Within r2SCAN+rVV10, PScSe₃ (No. 148) is found to have a CIELAB lightness of 55, a CIE a* of -3, a CIE b* of -14 and a CIE 1976 a,b chroma of 14. AgGaHg₂S₄ (No. 121) was studied in r²SCAN, where its first-order pressure coefficient of the electronic gap equals 35.2 meV/GPa, its calculated derivative of the band gap with respect to ln V equals -2.21 eV, its calculated direct band gap deformation potential ∂E_g,dir/∂ln V equals -2.21 eV and its hydrostatic bulk modulus equals 62.8 GPa. CuN₂S₂Sc₃ (No. 115) (lattice parameters set to CuIn₃N₂S₂ values) was studied in HISS, where its calculated minimum direct band gap equals 2.412 eV. Ba₄O₁₂Ru₂W (No. 160) was studied in r2SCAN + SOC, where its anisotropy constant K equals 1.00 MJ/m³ and its magnetic anisotropy energy (MAE) equals 0.82 meV per magnetic atom. Within HSE, LuS₃Sm (No. 63) (remark: 4f levels left out) is found to have a calculated energy band gap of 1.51 eV. A sheet of CoSb2F12 (P-1) (2 layers) was studied in HSE, where its maximum site-projected spin moment equals 2.747 μ_B. Within r²SCAN, In₄Pt₃RhSr₂ (No. 115) is found to have a density of states at the Fermi level with spin-orbit coupling of 0.41 per eV per atom. AgBaLaSSe₂ (No. 63) (T = 300 K) was studied in r2SCAN+rVV10, where its 50% thermal conductivity accumulation frequency at 100 nm grain size equals 48 cm⁻¹ and its 90% thermal conductivity accumulation frequency at 100 nm grain size equals 117 cm⁻¹.